## Zr$_3$Pd$_2$ (space group P4/mbm, no. 127)
r²SCAN results
CIELAB lightness: 81
CIELAB red-green coordinate a*: -1
b* (CIELAB color): 11
C*: 11

## TiNbPd (space group P4/nmm, no. 129)
r²SCAN results
CIELAB lightness: 82
CIELAB red-green coordinate a*: -2
b* (CIELAB color): 4
C*: 4

## LaZn2Al2 (space group I4/mmm)
r²SCAN results
CIELAB lightness: 80
CIELAB red-green coordinate a*: -1
b* (CIELAB color): -2
C*: 2

## PdBi$_4$ (space group P4/nbm, no. 125)
r2SCAN+rVV10 results
CIELAB lightness: 85
CIELAB red-green coordinate a*: -1
b* (CIELAB color): 3
C*: 3

## AgAuBi (space group P4/nmm, no. 129)
r²SCAN results
CIELAB lightness: 88
CIELAB red-green coordinate a*: 1
b* (CIELAB color): 1
C*: 2

## TiIr2Zn (space group Fm-3m)
r²SCAN results
CIELAB lightness: 79
CIELAB red-green coordinate a*: 3
b* (CIELAB color): 8
C*: 8

## W$_2$Mo$_5$ (space group R$\bar{3}$m, no. 166)
r²SCAN results
CIELAB lightness: 81
CIELAB red-green coordinate a*: 1
b* (CIELAB color): -1
C*: 1

## ThCoBN (space group P4/nmm, no. 129)
r²SCAN results
CIELAB lightness: 70
CIELAB red-green coordinate a*: 4
b* (CIELAB color): 0.00
C*: 4

## Mg7In4 (space group P-6m2)
r²SCAN results
CIELAB lightness: 91
CIELAB red-green coordinate a*: 0.00
b* (CIELAB color): -1
C*: 1

## LaPtCu4 (space group P-6m2)
r²SCAN results
CIELAB lightness: 78
CIELAB red-green coordinate a*: 3
b* (CIELAB color): 2
C*: 4

## LaAgAu2 (space group Fm-3m)
r²SCAN results
CIELAB lightness: 80
CIELAB red-green coordinate a*: -5
b* (CIELAB color): 5
C*: 7

## La2Pt4Ga3Sb (space group P-4m2)
r²SCAN results
CIELAB lightness: 78
CIELAB red-green coordinate a*: -4
b* (CIELAB color): 10
C*: 11

## NbB2 (space group I41/amd)
r²SCAN results
CIELAB lightness: 91
CIELAB red-green coordinate a*: -3
b* (CIELAB color): 13
C*: 14

## Nb2AuC (space group R3m)
r²SCAN results
CIELAB lightness: 76
CIELAB red-green coordinate a*: 2
b* (CIELAB color): 2
C*: 3

## SrPt$_2$Cd$_4$ (space group P4$_2$/mnm, no. 136)
r²SCAN results
CIELAB lightness: 81
CIELAB red-green coordinate a*: 6
b* (CIELAB color): 5
C*: 8

## Sc$_3$Ga$_2$Al$_4$ (space group C2/m, no. 12)
r²SCAN results
CIELAB lightness: 76
CIELAB red-green coordinate a*: 4
b* (CIELAB color): 0.00
C*: 4

## V$_5$Ru$_6$Rh (space group Immm, no. 71)
r²SCAN results
CIELAB lightness: 85
CIELAB red-green coordinate a*: 1
b* (CIELAB color): -2
C*: 2

## Ni$_3$Sn$_2$As$_2$ (space group R$\bar{3}$m, no. 166)
r²SCAN results
CIELAB lightness: 80
CIELAB red-green coordinate a*: -1
b* (CIELAB color): 5
C*: 5

## LaMgTl (space group P-62m)
r²SCAN results
CIELAB lightness: 83
CIELAB red-green coordinate a*: -1
b* (CIELAB color): 4
C*: 5

## Sr$_6$Au$_5$ (space group Immm, no. 71)
r²SCAN results
CIELAB lightness: 80
CIELAB red-green coordinate a*: -3
b* (CIELAB color): 39
C*: 39

## Ba$_2$Pd$_6$SiP (space group R$\bar{3}$m, no. 166)
r²SCAN results
CIELAB lightness: 74
CIELAB red-green coordinate a*: 2
b* (CIELAB color): -1
C*: 2

## TiVB4 (space group Immm)
r²SCAN results
CIELAB lightness: 79
CIELAB red-green coordinate a*: 0.00
b* (CIELAB color): 3
C*: 3

## ZnGa$_4$Al$_4$ (space group I4/mmm, no. 139)
r²SCAN results
CIELAB lightness: 97
CIELAB red-green coordinate a*: 0.00
b* (CIELAB color): 0.00
C*: 0.00

## AgAu5Zn4 (space group P4/mmm)
r²SCAN results
CIELAB lightness: 89
CIELAB red-green coordinate a*: 4
b* (CIELAB color): 9
C*: 10

## Sc$_2$ZnIn (space group P4/mmm, no. 123)
r²SCAN results
CIELAB lightness: 78
CIELAB red-green coordinate a*: 0.00
b* (CIELAB color): 4
C*: 4

## Ba2RhIrZn6 (space group R-3m)
r²SCAN results
CIELAB lightness: 70
CIELAB red-green coordinate a*: -10
b* (CIELAB color): 5
C*: 11

## ThCuAsO (space group P4/nmm, no. 129)
r²SCAN results
CIELAB lightness: 72
CIELAB red-green coordinate a*: -1
b* (CIELAB color): -2
C*: 2

## Ti$_5$Sn$_3$B (space group P6$_3$/mcm, no. 193)
r²SCAN results
CIELAB lightness: 76
CIELAB red-green coordinate a*: 2
b* (CIELAB color): 4
C*: 5

## NiGeP$_3$ (space group Cc, no. 9)
r²SCAN results
CIELAB lightness: 73
CIELAB red-green coordinate a*: 0.00
b* (CIELAB color): 3
C*: 3

## NaAgCl$_5$ (space group C2/c, no. 15)
r2SCAN+rVV10 results
CIELAB lightness: 48
CIELAB red-green coordinate a*: -6
b* (CIELAB color): 19
C*: 20

## Sr3Zn9Ga2 (space group Immm)
r²SCAN results
CIELAB lightness: 86
CIELAB red-green coordinate a*: -1
b* (CIELAB color): 1
C*: 1

## YPS (space group Pnma, no. 62)
r²SCAN results
CIELAB lightness: 66
CIELAB red-green coordinate a*: 0.00
b* (CIELAB color): -2
C*: 2